Calculations on Zn2CdS3 (space group Cc, #9) with DD-RSH-CAM with spin-orbit coupling yield a theoretical band gap of 3.5 eV.
With r²SCAN, we obtain for In3Rh2NiSc3 (space group P-62m, #189) a volume of 18 A^3/atom.
Calculations on ZnBeTe2 (space group Cm) with r2SCAN and r2SCAN+rVV10 yield a largest component of the Pockels tensor of 1.95 pm/V, a maximum n³r of 39.7 pm/V and a highest n³r normalized by the relative permittivity in the field direction of 4.22 pm/V.
With r²SCAN, we obtain for SnZnCu2Se3S (space group P1, #1) a K/μ of 2.38, a P-wave velocity V_P of 4.39 km/s, a transverse sound velocity of 2.28 km/s, a v_m of 2.55 km/s, a Θ_D of 270 K and a minimum lattice thermal conductivity of 0.63 W/(m K).
With r2SCAN+rVV10, we obtain for C12H10O2S2 (space group P2_1/c, #14) an E_hull of 203 meV atom⁻¹, a cohesive energy of 5.03 eV atom⁻¹ and a ρ_calc of 1.56 g/cc.
Calculations on Pd2In3 (space group P-3m1) (+1% uniaxial strain along [11-20]) with HSE yield a theoretical band gap of 0.0 eV.
With r²SCAN, we obtain for SnPb4S3Se2 (space group I4/mmm, #139) (+3.6% biaxial strain in (110), no Poisson relaxation) an energy difference ΔE with respect to the unstrained lattice of 26.47 meV atom⁻¹ and an average in-plane stress (tensile positive) of 3.646 GPa.
With r2SCAN+rVV10, we obtain for Na3Y3HfSe8 (space group R-3m) a volume of 26 A^3/atom.